{"compound": "Ni21B6Sb2", "space_group": "Fm-3m", "method": "r2SCAN+DMFT at 600 K with a fixed double counting", "magnetic-ion character at the poorer band edge in DMFT, set to 0 if gapless or if a wide band determines the gap [%]": 0.00, "electronic heat capacity coefficient by DMFT [mJ/(mol K²)]": 70.8}
{"compound": "Hf3N6Ti2", "space_group": "C2/m", "system": "double counting: fixed, bands: pbesol, kelvin: 600", "method": "PBEsol+DMFT at 600 K with a fixed double counting", "magnetic-ion character at the poorer band edge in DMFT, set to 0 if gapless or if a wide band determines the gap [%]": 0.00, "electronic heat capacity coefficient by DMFT [mJ/(mol K²)]": 9}
{"compound": "Al5Mn8V11", "space_group": "C2/m", "method": "r2SCAN+DMFT at 600 K with a fixed double counting", "magnetic-ion character at the poorer band edge in DMFT, set to 0 if gapless or if a wide band determines the gap [%]": 0.00, "electronic heat capacity coefficient by DMFT [mJ/(mol K²)]": 158}
{"compound": "Co2CuIn2NiTi2", "space_group": "P4/nmm", "system": "double counting: fixed, bands: r2scan, kelvin: 600", "method": "r2SCAN+DMFT at 600 K with a fixed double counting", "magnetic-ion character at the poorer band edge in DMFT, set to 0 if gapless or if a wide band determines the gap [%]": 0.00, "electronic heat capacity coefficient by DMFT [mJ/(mol K²)]": 34.4}
{"compound": "C3N6Ti2", "space_group": "R-3c", "system": "double counting: fixed, bands: r2scan, kelvin: 600", "method": "r2SCAN+DMFT at 600 K with a fixed double counting", "magnetic-ion character at the poorer band edge in DMFT, set to 0 if gapless or if a wide band determines the gap [%]": 0.00, "electronic heat capacity coefficient by DMFT [mJ/(mol K²)]": 43}
{"compound": "HfTi3", "space_group": "P6_3/mmc", "method": "PBEsol+DMFT at 600 K with a fixed double counting", "magnetic-ion character at the poorer band edge in DMFT, set to 0 if gapless or if a wide band determines the gap [%]": 0.00, "electronic heat capacity coefficient by DMFT [mJ/(mol K²)]": 11.64}
{"compound": "GaGdNi2", "space_group": "Pnma", "system": "double counting: fixed, bands: pbesol, kelvin: 600", "method": "PBEsol+DMFT at 600 K with a fixed double counting", "magnetic-ion character at the poorer band edge in DMFT, set to 0 if gapless or if a wide band determines the gap [%]": 0.00, "electronic heat capacity coefficient by DMFT [mJ/(mol K²)]": 7.40}
{"compound": "C2V3", "space_group": "Immm", "method": "PBEsol+DMFT at 600 K with a fixed double counting", "magnetic-ion character at the poorer band edge in DMFT, set to 0 if gapless or if a wide band determines the gap [%]": 0.00, "electronic heat capacity coefficient by DMFT [mJ/(mol K²)]": 8.10}